Calculated properties

Na2Fe(SO4)F3 (space group P21/m) / r2SCAN+U / vibrational free energy (50 K): 70 meV/atom / vibrational free energy (100 K): 68 meV/atom / vibrational free energy (200 K): 56 meV/atom / vibrational free energy (298 K): 36 meV/atom / vibrational free energy (600 K): -59 meV/atom / vibrational free energy (1000 K): -239 meV/atom
Ca3(BH4)3(BO3) (space group Cmc21) / DFT (r2SCAN) / vibrational free energy (50 K): 173 meV/atom / vibrational free energy (100 K): 172 meV/atom / vibrational free energy (200 K): 166 meV/atom / vibrational free energy (298 K): 156 meV/atom / vibrational free energy (600 K): 102 meV/atom / vibrational free energy (1000 K): -11 meV/atom
AsS2 (space group P-1) / r2SCAN+rVV10 / vibrational free energy (50 K): 37 meV/atom / vibrational free energy (100 K): 33 meV/atom / vibrational free energy (200 K): 15 meV/atom / vibrational free energy (298 K): -13 meV/atom / vibrational free energy (600 K): -142 meV/atom / vibrational free energy (1000 K): -371 meV/atom
FrSbBrF3 (space group P-1) / DFT (r2SCAN) / vibrational free energy (50 K): 30 meV/atom / vibrational free energy (100 K): 23 meV/atom / vibrational free energy (200 K): -5 meV/atom / vibrational free energy (298 K): -43 meV/atom / vibrational free energy (600 K): -202 meV/atom / vibrational free energy (1000 K): -471 meV/atom
patronite vanadium tetrasulfide (space group C2/c) / r2SCAN+rVV10 / vibrational free energy (50 K): 50 meV/atom / vibrational free energy (100 K): 47 meV/atom / vibrational free energy (200 K): 34 meV/atom / vibrational free energy (298 K): 12 meV/atom / vibrational free energy (600 K): -94 meV/atom / vibrational free energy (1000 K): -292 meV/atom
yttrium monoxide (space group R-3m) / DFT (r2SCAN) / vibrational free energy (50 K): 50 meV/atom / vibrational free energy (100 K): 47 meV/atom / vibrational free energy (200 K): 35 meV/atom / vibrational free energy (298 K): 14 meV/atom / vibrational free energy (600 K): -89 meV/atom / vibrational free energy (1000 K): -284 meV/atom
La3CoGaS7 (space group P63) / DFT (r2SCAN) / vibrational free energy (50 K): 34 meV/atom / vibrational free energy (100 K): 30 meV/atom / vibrational free energy (200 K): 12 meV/atom / vibrational free energy (298 K): -16 meV/atom / vibrational free energy (600 K): -146 meV/atom / vibrational free energy (1000 K): -377 meV/atom
strontium molybdate(IV) (space group P21/m) / r2SCAN+U / vibrational free energy (50 K): 58 meV/atom / vibrational free energy (100 K): 56 meV/atom / vibrational free energy (200 K): 46 meV/atom / vibrational free energy (298 K): 27 meV/atom / vibrational free energy (600 K): -69 meV/atom / vibrational free energy (1000 K): -252 meV/atom